Bi5Ta3O15 (Pnc2) by r²SCAN+rVV10 => magnetization M 0.00 μB/atom
Fe2TiO5 (Cmc2_1) by r²SCAN+U => magnetization M 0.00 μB/atom
In2SbTe5 (I4/mmm) by r²SCAN+rVV10 => magnetization M 0.00 μB/atom
CsRb3Np2Te6 (C2/m) by r²SCAN+rVV10 => magnetization M 0.00 μB/atom
Na10EuSn12 (I-43m) by DFT (r2SCAN) => magnetization M 0.00 μB/atom
LiLaAlGe2 (P3m1) by DFT (r2SCAN) => magnetization M 0.00 μB/atom
Sr4PaNp3N8 (R-3m) by DFT (r2SCAN) => magnetization M 0.62 μB/atom
La6Ga2Bi (Immm) by DFT (r2SCAN) => magnetization M 0.34 μB/atom